{"compound": "Gd5Bi3", "space_group": "P63/mcm", "method": "r2SCAN+rVV10", "D(E_F) with spin-orbit interaction [per eV per atom]": 0.38}